DFT results

LaIr₂B₂ (lanthanum iridium boride) (space group Fddd, no. 70); r2SCAN; magnetic moment per atom 0.00 μB per atom
VH₂BO₅ (space group P-1, no. 2); r2SCAN; magnetic moment per atom 0.00 μB per atom
NH4Cl (space group P-43m); PBE; magnetic moment per atom 0.00 μB per atom
Zr₂MoO₆F₂ (space group Cmm2, no. 35); r²SCAN+rVV10; magnetic moment per atom 0.00 μB per atom
ReFeP (rhenium iron phosphide) (space group Pnma, no. 62); r²SCAN+rVV10; magnetic moment per atom 0.00 μB per atom
La₂CdO₂Se₂ (space group P4₂/nmc, no. 137); PBE; magnetic moment per atom 0.00 μB per atom
GaSeCl (space group Pnnm, no. 58); HSE06+D3; magnetic moment per atom 0.00 μB per atom
Cs3AuO3 (space group C2/m); HSE06; magnetic moment per atom 0.00 μB per atom